Simulation summary

HSE06 gives BaAgH3 (Pm-3m) a unit-cell volume (5 atoms) of 69.85 Å³.
PBEsol predicts that ReAg8 (I4/mmm) has a unit-cell volume (18 atoms) of 295.8 Å³.